Computed values

When C12H18Br4 [Cc] is calculated with r²SCAN+rVV10, the volume is 10.7 Å³ per atom.

We ran r²SCAN on SrScPt2In [I-4m2] and found that its reflectance (450 nm) is 41 %, its reflectance (550 nm) is 45 %, its reflectance (633 nm) is 45 % and its reflectance (650 nm) is 44 %.

We ran r²SCAN+rVV10 on amorphous Si$_{67}$N$_{17}$H$_{16}$ (2.361 g/cc) (remark: a learned potential made the glass) and found that its mean Born charge (H) is -0.54 e, its mean Born charge (N) is -3.19 e and its mean Born charge (Si) is 0.95 e.

We ran GGA-PBEsol on the (041) surface of TiGe2 [Cmcm] and found that its work function is 4.64 eV.